When AlSb (F-43m, #216) is calculated with a learned potential, Reuss's bound at 300 K, on a structure that the potential relaxed and DFT didn't, the bulk modulus in the Reuss approximation at 300 K computed with a machine-learned force field is 58.1 GPa. Experiment gives it a bulk modulus of 58 GPa (zincblende).